At the DFT (r2SCAN) level, monoclinic BrCINPSr2 (space group Pm) shows a crystal density of 3.610 g/cc, a mean distance to the closest neighbouring atom of 2.332 angstrom, a cell parameter a of 8.078 angstrom, a unit-cell parameter b of 4.775 angstrom, a c-axis lattice parameter of 10.57 angstrom and a β (conventional cell) of 97.82 °.

According to DFT (r2SCAN), beta-Mg3Sb2 has a crystal density of 3.57 g/cc, an energy above the lowest-energy combination of other phases of -120 meV/atom and an E_coh of 2.56 eV/atom. Experimentally, Mg3Sb2 (P-3m1) has a density of 4.088 g/cm³ (298 K).

According to revTPSS, Ti5BAs3 (space group P63/mcm) has a crystal density of 6.27 g/cc and an electronic DOS g(E_F) of 0.43 per eV per atom.

At the DFT (r2SCAN) level, tetragonal LaO4Pd2 (space group I4_1/a) shows a crystal density of 7.61 g/cc, an energy above the lowest-energy combination of other phases of -33 meV/atom, an E_coh of 5.11 eV/atom and an electronic DOS g(E_F) of 0.54 per eV per atom.

According to r2SCAN+rVV10, tetragonal InN4PZn2 (space group I-4) has a crystal density of 6.03 g/cc, an energy above the lowest-energy combination of other phases of 40 meV/atom and an E_coh of 4.07 eV/atom.

According to DFT (r2SCAN), orthorhombic Cd2Ir9Mg (space group Imm2) has a crystal density of 18.38 g/cc, a mean distance to the closest neighbouring atom of 2.696 angstrom, a cell parameter a of 8.282 angstrom, a unit-cell parameter b of 8.945 angstrom, a c-axis lattice parameter of 4.828 angstrom and an average distance d_avg from Mg to the 12 nearest atoms of 2.750 angstrom.

According to DFT (r2SCAN), trigonal C4TaTi5 (space group P3m1) has a crystal density of 6.250 g/cc, a mean distance to the closest neighbouring atom of 2.107 angstrom, a cell parameter a of 3.083 angstrom, a c-axis lattice parameter of 15.12 angstrom and a mean bond length between the Ta site and its 3 nearest neighbours of 2.132 angstrom.

According to DFT (r2SCAN), monoclinic Ge5Pt3 (space group P2_1) (spin-unpolarized) has a crystal density of 11.00 g/cc, an E_coh of 4.93 eV/atom and an electronic DOS g(E_F) of 0.282 per eV per atom.

At the r2SCAN+rVV10 level, tetragonal Be3MgTe4 (space group I-42m) shows a crystal density of 4.66 g/cc, an energy above the lowest-energy combination of other phases of 48 meV/atom and an E_coh of 3.48 eV/atom.

According to DFT (r2SCAN), trigonal Co2CuSe3 (space group P-3m1) has a crystal density of 6.50 g/cc, an energy above the lowest-energy combination of other phases of 79 meV/atom, an E_coh of 3.73 eV/atom and an electronic DOS g(E_F) of 0.41 per eV per atom.

According to DFT (r2SCAN), tetragonal BiCeHg2 (space group P4/mmm) has a crystal density of 11.26 g/cc, an energy above the lowest-energy combination of other phases of 50 meV/atom, an E_coh of 2.34 eV/atom and an electronic DOS g(E_F) of 0.50 per eV per atom.

According to DFT (r2SCAN), CuGaMoO5 (space group C2/m) has a crystal density of 4.73 g/cc, an energy above the lowest-energy combination of other phases of 62 meV/atom and an E_coh of 5.05 eV/atom.

According to DFT (r2SCAN), orthorhombic In3MgSn2 (space group Cmmm) has a crystal density of 6.57 g/cc.

According to DFT (r2SCAN), cubic Ca3InO (space group Pm-3m) has a crystal density of 3.63 g/cc, an energy above the lowest-energy combination of other phases of -2 meV/atom, an E_coh of 3.87 eV/atom and an electronic DOS g(E_F) of 0.62 per eV per atom.

At the DFT (r2SCAN) level, Sr2Au4In2Ga (space group I4/mmm) shows a crystal density of 9.64 g/cc.

At the r2SCAN+U level, HfTiMoO6 (space group P42nm) shows a crystal density of 6.70 g/cc and a formation enthalpy with spin-orbit coupling of -3.027 eV/atom.